r2SCAN run on CaBi2HfO6 in R3 finished: conventional cell volume (hexagonal axes, Z = 3) = 449.5 Å³
r2SCAN run on Ca5Lu3Ni4 in Pmm2 finished: conventional cell volume (Z = 1) = 322.2 Å³, volume per atom = 26.85 Å³
HISS run on Zr2CrTi3 in P63/mmc finished: conventional cell volume (12 atoms) = 218.7 Å³
AM05 run on Cu3O in P-31m finished: conventional cell volume = 84.74 Å³, number of formula units Z = 2, volume per atom = 10.59 Å³
HSE06 run on Ga7Sb5As2 in R3m finished: conventional cell volume (hexagonal axes) = 1142 Å³, number of atoms in the cell = 42
r2SCAN run on CsTaO3 in R-3 finished: conventional cell volume (hexagonal axes, Z = 6) = 543.6 Å³, volume per atom = 18.12 Å³
PBE+D3(BJ) run on CaCd2Sb2 in P-3m1 finished: conventional cell volume (Z = 1) = 140.4 Å³, volume per atom = 28.07 Å³
r2SCAN run on Y7Ge in Fm-3m finished: conventional cell volume (32 atoms) = 958.4 Å³, volume per atom = 29.95 Å³
rev-vdW-DF2 run on HfPtS4 in P-3m1 finished: conventional cell volume = 123.3 Å³, number of atoms in the cell = 6
HSE06+D3 run on CuC2N3 in Cmcm finished: conventional cell volume (24 atoms) = 347.5 Å³
r2SCAN run on RuNiAl2 in P4/mmm finished: conventional cell volume = 50.33 Å³, number of formula units Z = 1
PET-OMAD-S (machine-learned potential) run on Hf3TaSn2 in P-3m1 finished: conventional cell volume (Z = 1) = 121.4 Å³
PBE run on Ca8Ge in Fm-3m finished: conventional cell volume = 1471 Å³, number of formula units Z = 4
MACE-MPA-0 (machine-learned potential) run on SnAl2HfO6 in P4/mmm finished: conventional cell volume (Z = 1) = 103.6 Å³
HSE06 run on MgGe4O9 in C2 finished: conventional cell volume = 322.6 Å³, number of atoms in the cell = 28
PBEsol run on FeGaGe in P4/nmm finished: conventional cell volume (6 atoms) = 84.02 Å³